Computed values

Crystal & Space group & System & Theory & Remark & Result \\
\hline
Tl2SnS2 & P21/c & - & r²SCAN+rVV10 & - & nearest neighbours (Sn–S) 2.57 Å; nearest neighbours (Tl–S) 2.89 Å \\
Sr8RhSi2O14 & C2 & - & r²SCAN & without LO-TO splitting & highest zone-center phonon 939 cm-1 \\
Cs4K2SbP & P-6m2 & +1% uniaxial strain along [0001] & HSE06 & doubtful & hole mass (harmonic mean over directions) 1.419 m_e \\
grossular (Ca$_3$Al$_2$Si$_3$O$_{12}$) & - & F substituting for O & r²SCAN with HSE06 band edges & - & transition level above valence band (+1/-1) 5.61 eV; transition level below conduction band (+1/-1) 1.46 eV \\
crystalline Al3Ti on amorphous HfSiO4 & - & - & r²SCAN with HSE06 band edges & a learned potential made the glass; doubtful & hole barrier 4.752 eV \\
Hg2Zn2S3Te & Pm & Sb substituting for S (site 3 of 6), 1 in 12 & r²SCAN+SOC & doubtful: it includes the strain energy of another functional's geometry & substitution energy 1.5 eV \\
HfSnSe$_2$Te$_2$ & P-3m1 & - & r²SCAN+D3(BJ) & - & volume 28 Å³/atom \\
Sc$_5$SbTe$_5$ & C2/m & - & r²SCAN+rVV10 & - & field gradient Vzz (Sb) 3.05 ×10²¹ V/m²; field gradient's asymmetry (Sb) 0.10; quadrupole coupling size (Sb) 40.0 MHz; highest NQR line (Sb) 12.0 MHz \\
Mg5GaSn6 & Cmmm & - & r²SCAN & - & unscreened plasma energy of free electrons 7.75 eV; least unscreened plasma energy over polarisations 6.15 eV; lowest plasmon 12.97 eV; plasmonic quality −ε1/ε2 at 633 nm 0.95; sunlight absorbed by an opaque piece 18 %; daylight through a 10 nm film 15 % \\
Ba$_4$MgAg$_3$ & Pmm2 & - & r²SCAN & - & plasma frequency 2.83 eV; rms Fermi velocity 4.05 ×10⁵ m/s; resistivity times mean free path 26.8 ×10⁻¹⁶ Ω m²; lowest plasma frequency 1.91 eV; highest plasma frequency 3.51 eV; resistivity times mean free path along best axis 18.3 ×10⁻¹⁶ Ω m² \\
KEuPO$_4$ & Pnma & - & r²SCAN & - & elastic constant (C11) 130 GPa; elastic constant (C12) 42.3 GPa; elastic constant (C13) 40.2 GPa; elastic constant (C22) 122 GPa; elastic constant (C23) 45.0 GPa; elastic constant (C33) 125 GPa \\
Mn2FeGa3 & Cmce & - & r²SCAN & - & mean Bader basin volume (Mn) 12.3 Å³; mean Bader basin volume (Fe) 12.8 Å³; mean Bader basin volume (Ga) 14.9 Å³ \\
half-Heusler NbCoGe & - & - & PBEsol & - & mean electronic relative permittivity 22.55; long-wavelength refractive index (mean over directions) 4.749; birefringence (extraordinary less ordinary index) 0.000 \\
Ba$_3$Cd$_2$Sb$_4$ & C2/m & holes & r²SCAN+SOC & The undoped crystal's own electrons and holes change the coefficient by 10 μV/K or more up to 10²⁰ per cm³ at 300 K, up to 10²⁰ at 600 K and up to 10²¹ at 900 K, and the second set's often at heavier doping and lower temperature too. Those values, of which some even have their sign reversed, hang on the overlap, and on giving electrons and holes the same relaxation time. r2SCAN can close a real gap. HSE06 gives these bands no gap & Seebeck coefficient at 300 K (doping 1e+18 per cm³) -8 μV/K; Seebeck coefficient at 300 K (doping 1e+19 per cm³) -6 μV/K; Seebeck coefficient at 300 K (doping 1e+20 per cm³) 21 μV/K; Seebeck coefficient at 300 K (doping 1e+21 per cm³) 12 μV/K \\
NiIrSb$_2$ & P-3m1 & - & r²SCAN & - & density 11.14 g/cm³; energy above competing phases 58 meV/atom; cohesive energy 4.48 eV/atom; states at Fermi level 0.42 per eV per atom \\
Mg$_3$IrCu & Cmcm & - & r²SCAN & - & reflectance (450 nm) 55 %; reflectance (550 nm) 56 %; reflectance (633 nm) 64 %; reflectance (650 nm) 66 % \\
RbHgBrCl$_2$ & Cmcm & - & r²SCAN+rVV10 & - & mean Bader basin volume (Rb) 26.6 Å³; mean Bader basin volume (Hg) 22.1 Å³; mean Bader basin volume (Br) 36.0 Å³; mean Bader basin volume (Cl) 33.2 Å³ \\
Sc$_5$NiIn$_2$ & Pbam & - & r²SCAN & - & nearest neighbours (Sc–Ni) 2.59 Å; nearest neighbours (Sc–In) 2.95 Å \\
Sb$_2$Te$_3$ & P-3m1 & freestanding sheet, layer number N = 1 & HSE06+D3 & - & cleavage energy 0.2 J/m2 \\
LiCu$_2$SbS$_4$ & I-42m & - & SevenNet-l3i5 (machine-learned potential) & - & shear modulus (Hill average) 16.56 GPa; Young's modulus (Hill average) 44.80 GPa; elastic constant C11 61.66 GPa; elastic constant C12 43.07 GPa; elastic constant C13 44.61 GPa; elastic constant C33 69.52 GPa \\
MgRuIrSi & F-43m & - & r²SCAN & - & plasma frequency 6.67 eV; rms Fermi velocity 8.89 ×10⁵ m/s; resistivity times mean free path 10.4 ×10⁻¹⁶ Ω m² \\
LiMnSb & P4/nmm & - & r²SCAN & - & formation energy -0.5 eV/atom \\
Ca$_3$Sn & Pm-3m & - & r²SCAN & - & lowest optical phonon at the zone centre (negative if imaginary) 96.20 cm⁻¹ \\
BiSbCl6 & P1 & - & r²SCAN+rVV10 & - & hole density of states mass 2.0 m_e; effective density of valence states at 300 K 7e+19 per cm³; distance to the next valence band 0.37 eV \\
IrSnTe$_4$ & P-1 & - & HSE06 & - & theoretical band gap 0.0 eV \\
double perovskite Ba$_2$YSbO$_6$ & Fm-3m & Y-on-Ba antisite & r²SCAN with HSE06 band edges & further charges may be stable & transition level above valence band (+1/-1) 4.24 eV; transition level below conduction band (+1/-1) 1.48 eV; transition level above valence band (-1/-3) 4.58 eV; transition level below conduction band (-1/-3) 1.14 eV \\
Ni$_3$Si(100)/CdAs$_2$O$_6$(10-10) stack, lattice match 2 & - & - & r²SCAN+rVV10 & this method failed a lab check: work of separation & work of separation 3.30 J/m² \\
Ca4In3Ge & Pmm2 & - & r²SCAN & - & states at the Fermi level 0.48 per eV per atom \\
NbIrS4 & Pmn21 & - & r²SCAN+rVV10 & - & energy above hull 0.0 meV/atom; cohesive energy 5.35 eV/atom; density 5.94 g/cm³; formation energy with spin-orbit coupling -0.905 eV/atom \\
ZrPd$_4$In$_3$ & P4/mmm & - & r²SCAN & - & wavelength (dip in reflectance) 670 nm; reflectance (dip in reflectance) 39 % \\
ZnMn$_2$GaO$_6$ & P1 & - & r²SCAN+U & without LO-TO splitting & highest zone-center phonon 657 cm-1 \\
C$_2$H$_{16}$N$_2$Na$_4$O$_{16}$P$_4$Zn & P-1 & - & r²SCAN+rVV10 & - & mean Bader charge (Na) 0.89 e; mean Bader charge (Zn) 1.46 e; mean Bader charge (C) -0.90 e; mean Bader charge (P) 3.67 e; mean Bader charge (O) -1.48 e; mean Bader charge (N) -1.20 e \\